Simulation summary

When FePt3Pd8 (space group P2/m) is calculated with DFT-PBEsol, the magnetic moment per atom is 0.5 μ_B/atom.
When Ra2CrNpO6 (space group Fm-3m) is calculated with r²SCAN+U, the magnetic moment per atom is 0.1 μ_B/atom.
When HfV2S3Se3 (space group P3m1) (at the lattice parameters of HfSn2S3Se3) is calculated with rev-vdW-DF2, the magnetic moment per atom is 0.3 μ_B/atom.
When Ti3SnO (space group Cmcm) is calculated with r²SCAN+rVV10, the magnetic moment per atom is 0.0 μ_B/atom.
When Ca2PbO4 (space group P-62m) is calculated with DFT-r2SCAN, the magnetic moment per atom is 0.0 μ_B/atom.
We ran DFT-r2SCAN on Mn3RuPt12 (space group P4/mmm) and found that its magnetic moment per atom is 1.1 μ_B/atom.
When Sr6RhSb2 (space group P-62m) is calculated with r²SCAN+rVV10, the magnetic moment per atom is 0.0 μ_B/atom.
When K2Cd(O2)(SeO4)2 (space group P-1) is calculated with DFT-r2SCAN, the magnetic moment per atom is 0.1 μ_B/atom.
When Sc2Ni6B (space group Fm-3m) is calculated with DFT-r2SCAN, the magnetic moment per atom is 0.1 μ_B/atom.
We ran DFT-PBEsol on TaVPt6 (space group Cmmm) (+2.4% biaxial strain in the (001) plane) and found that its magnetic moment per atom is 0.1 μ_B/atom.
When Ta4VW3 (space group Pmmm) is calculated with DFT-r2SCAN, the magnetic moment per atom is 0.0 μ_B/atom.
We ran BLYP on Fe2Pt2PdNi (space group P4mm) and found that its magnetic moment per atom is 1.2 μ_B/atom.
When Mn4NiRhAlGe (space group Pmm2) is calculated with DFT-r2SCAN, the magnetic moment per atom is 0.0 μ_B/atom.
When Sr3Fe2CuO8 (space group Pmmm) is calculated with DFT-r2SCAN, the magnetic moment per atom is 0.6 μ_B/atom.
We ran DFT-r2SCAN on Ni13Ga5 (space group C2/m) and found that its magnetic moment per atom is 0.0 μ_B/atom.
We ran r²SCAN+U on Rb2PdPu3O12 (space group R-3) and found that its magnetic moment per atom is 0.3 μ_B/atom.
We ran DFT-r2SCAN on HfCoSn (space group P-62m) and found that its magnetic moment per atom is 0.0 μ_B/atom.
When HfCrP (space group Pnma) is calculated with DFT-r2SCAN, the magnetic moment per atom is 0.0 μ_B/atom.
When La8SnBi5 (space group I-4) is calculated with r²SCAN+rVV10, the magnetic moment per atom is 0.3 μ_B/atom.
When Cu2MnGaSe4 (space group I-4) is calculated with DFT-r2SCAN, the magnetic moment per atom is 0.5 μ_B/atom.
We ran r²SCAN+rVV10 on Cu2Ga3 (space group P4/mmm) and found that its magnetic moment per atom is 0.0 μ_B/atom.
When MgSb2O6 (space group P-31m) is calculated with DFT-r2SCAN, the magnetic moment per atom is 0.0 μ_B/atom.
We ran DFT-r2SCAN on Fe3In4 (space group C2/m) and found that its magnetic moment per atom is 1.1 μ_B/atom.
We ran r²SCAN+U on Rb3Pu(PO4)2 (space group C2/m) and found that its magnetic moment per atom is 0.4 μ_B/atom.
When BaMnNiSbAs (space group C2221) is calculated with vdW-DF-cx, the magnetic moment per atom is 0.6 μ_B/atom.
We ran r²SCAN+U on AgMn3(CO3)4 (space group R32) and found that its magnetic moment per atom is 0.7 μ_B/atom.
We ran DFT-r2SCAN on Mn2Fe3B2 (space group I41/amd) and found that its magnetic moment per atom is 1.7 μ_B/atom.
We ran r²SCAN+rVV10 on Sn5Te6 (space group R-3m) and found that its magnetic moment per atom is 0.0 μ_B/atom.
When the (110) surface of Mn3Co (space group Fm-3m) (6.0 Å film) is calculated with DFT-PBEsol (remark: doubtful), the magnetic moment per atom is 1.1 μ_B/atom.
We ran DFT-r2SCAN on Ni15Zn4Sb (space group P4/mmm) and found that its magnetic moment per atom is 0.0 μ_B/atom.
We ran r²SCAN+U on FeOF (space group P-6m2) and found that its magnetic moment per atom is 0.0 μ_B/atom.
When HfTiSbSe6 (space group C2/m) is calculated with r²SCAN+rVV10, the magnetic moment per atom is 0.0 μ_B/atom.